Computed values

1. Sr₂MnAs₂ [Ibam]: r2SCAN+rVV10 largest local moment 3.97 Bohr magnetons, magnetization 0.00 T, energetic preference for ferromagnetism over the lowest-lying alternative ordering -225 meV per magnetic atom
2. KYb(CO₃)₂ [R-3]: r2SCAN meta-GGA (remark: the magnetic order is undecided) largest local moment 0.93 Bohr magnetons, magnetization 0.08 T, energetic preference for ferromagnetism over the lowest-lying alternative ordering 0.0 meV per magnetic atom
3. Li₅Mn₃F₁₂ [P1]: r2SCAN+U largest local moment 4.20 Bohr magnetons, magnetization 0.00 T, energetic preference for ferromagnetism over the lowest-lying alternative ordering -6 meV per magnetic atom
4. LiLa₂FeO₆ [R-3]: DFT (PBE) largest local moment 2.19 Bohr magnetons, magnetization 0.00 T, energetic preference for ferromagnetism over the lowest-lying alternative ordering -16 meV per magnetic atom
5. Cs2MnPdCl6 [Cmcm]: r2SCAN+U+rVV10 largest local moment 4.41 Bohr magnetons, magnetization 0.00 T, energetic preference for ferromagnetism over the lowest-lying alternative ordering -80 meV per magnetic atom
6. CaEuH2Se [P3m1]: r2SCAN+rVV10 largest local moment 6.59 Bohr magnetons, magnetization 0.85 T, Fermi-level spin polarization magnitude 99 %, energetic preference for ferromagnetism over the lowest-lying alternative ordering 7 meV per magnetic atom
7. Ba2IrI2 [R-3m]: rev-vdW-DF2 (remark: the magnetic order is undecided) largest local moment 0.99 Bohr magnetons, magnetization 0.06 T, Fermi-level spin polarization magnitude 100 %, energetic preference for ferromagnetism over the lowest-lying alternative ordering 0.0 meV per magnetic atom
8. KPdCrF₆ [R3]: r2SCAN meta-GGA largest local moment 2.46 Bohr magnetons, magnetization 0.44 T, energetic preference for ferromagnetism over the lowest-lying alternative ordering 17 meV per magnetic atom